r²SCAN gives Na3Ga(HPO4)(PO4)(OH) (No. 12) a unit cell volume of 768.4 Å³ and a number of formula units Z of 4.